With DFT (r2SCAN), we obtain for the (010) surface of B4CrLa (#55) a surface energy of 2.16 J/m2. With DFT (PBEsol), we obtain for tiemannite (mercury(II) selenide) (-3% biaxial strain in the (111) plane) a lowest optical phonon at the zone centre (negative if imaginary) of 129.5 cm⁻¹. Calculations on holes in Ba3(BO3)P (P63/mmc) with HSE06 + SOC yield a Seebeck coefficient at 600 K (doping 1e+18 per cm³) of 691 μV/K, a Seebeck coefficient at 600 K (doping 1e+19 per cm³) of 492 μV/K, a Seebeck coefficient at 600 K (doping 1e+20 per cm³) of 293 μV/K and a Seebeck coefficient at 600 K (doping 1e+21 per cm³) of 87 μV/K. With PET-MAD-S 1.6 (machine-learned potential), we obtain for AlCTiW (#187) (-0.5% uniaxial strain along [1-100]) an energy relative to the unstrained cell of 0.313 meV/atom and a uniaxial stress, positive in tension of -1.450 GPa. With DD-RSH-CAM, we obtain for the point defect H(i) in CdSc2Se4 (#227) a transition level above valence band (+1/0) of 1.69 eV and a transition level below conduction band (+1/0) of 0.01 eV. Calculations on La2Lu2Ge2O (I4/mmm) with DFT (r2SCAN) yield an elastic constant C33 of 143.6 GPa, an elastic constant C44 of 32.74 GPa, a Poisson's ratio (Hill average) of 0.259, a longitudinal speed of sound in a polycrystal of 4.252 km/s, a transverse speed of sound in a polycrystal of 2.426 km/s and an elastic Debye temperature of 280.8 K. With DFT (r2SCAN), we obtain for CaF6Sn2 (#15) (at 300 K) a median free path (heat carriers) of 9.3 nm, a median speed (heat carriers) of 1.7 km/s and a median lifetime (heat carriers) of 5.0 ps. With r2SCAN+rVV10 and r2SCAN, we obtain for P2Sr2Zn (#36) a strongest infrared line of 236 cm-1, a strongest infrared line's intensity of 536 km/mol, a total infrared intensity of 2346 km/mol and a highest polar longitudinal frequency of 316 cm-1. With r2SCAN+U+rVV10, we obtain for francisite-type BiCu3IO8Se2 a magnetic moment of 0.20 μB/atom. Calculations on C9H9N3O6RbS2V (#2) with r2SCAN+rVV10 yield an energy above hull of 316 meV/atom, a cohesive energy of 4.81 eV/atom and a density of 2.10 g/cm³. With DFT (r2SCAN), we obtain for AlLaPt2 (#194) a wavelength (dip in reflectance) of 530 nm and a reflectance (dip in reflectance) of 38 %. Calculations on Cl5Cs6F (#12) with r2SCAN+rVV10 yield an energy above hull of 54 meV/atom, a cohesive energy of 3.39 eV/atom and a density of 3.57 g/cm³. With PET-OMAD-S (machine-learned potential), we obtain for Ga2Al2N3Sb (Cmm2) (remark: without LO-TO splitting) a highest zone-center phonon of 535 cm-1. Calculations on Cs2AuBr (Fm-3m) with vdW-DF-cx yield an electron effective mass of 0.34 m_e. With DFT (r2SCAN), we obtain for F5LiSn (#15) a bulk modulus of 20 GPa. With r2SCAN + SOC, we obtain for conduction electrons in C6H5NO7PbS (#2) (remark: The electrons are so heavy that they may hop rather than move in bands, which the calculation assumes) a Seebeck coefficient at 600 K (doping 1e+18 per cm³) of -742 μV/K, a Seebeck coefficient at 600 K (doping 1e+19 per cm³) of -544 μV/K, a Seebeck coefficient at 600 K (doping 1e+20 per cm³) of -345 μV/K and a Seebeck coefficient at 600 K (doping 1e+21 per cm³) of -143 μV/K. Calculations on Ga2In2P3Sb (#35) with DFT (r2SCAN) (remark: without LO-TO splitting) yield a highest zone-center phonon of 326 cm-1. Calculations on Mg3PtRh2Zn3 (#189) with DFT (r2SCAN) yield a states at the Fermi level per eV per atom of its element (Rh 4d) of 0.43, a states at the Fermi level per eV per atom of its element (Pt 5d) of 0.10 and a states at the Fermi level per eV per atom of its element (Zn 3d) of 0.008. With r2SCAN with HSE06 band edges, we obtain for interstitial Li in Mg3As2 (Ia-3) (in the growth that favours it most) a formation energy with Fermi level in mid gap of -0.45 eV. Calculations on conduction electrons in LaO12Sb5 (#166) with r2SCAN + SOC yield a highest power factor over relaxation time (300 K) of 19 ×10¹⁰ W/(m K² s), a highest power factor over relaxation time (600 K) of 29 ×10¹⁰ W/(m K² s) and a highest power factor over relaxation time (900 K) of 31 ×10¹⁰ W/(m K² s). Calculations on LaPuH5 (Cc) with DFT (r2SCAN) yield a calculated band gap of 0.24 eV. With DFT (r2SCAN), we obtain for CuMg4Pt (#97) a bulk modulus of 73 GPa. Calculations on the Si(Zr)-Si(Zr) associate in monoclinic zirconium(IV) oxide with hybrid DFT (HSE06) (remark: some electrons of Si_Zr–Si_Zr(-2) may be the host's own; a level of Si_Zr–Si_Zr may be missing) yield a metastable transition level above valence band (-1/-2) of 4.20 eV and a metastable transition level below conduction band (-1/-2) of 1.01 eV. With DFT (r2SCAN), we obtain for NaO6Si2Y (#14) a distance to the next valence band of 0.00 eV.